At the r2SCAN meta-GGA level, Mn$_{2}$FeB$_{2}$ (#127) shows an on-site magnetic moment m_Mn of 2.37 μ_B, an on-site magnetic moment m_Fe of 2.15 μ_B and an on-site magnetic moment m_B of -0.16 μ_B.

According to HSE06 hybrid DFT, C3HF6KO4S2 (C2/c) has a calculated 1L band gap of 6.66 eV.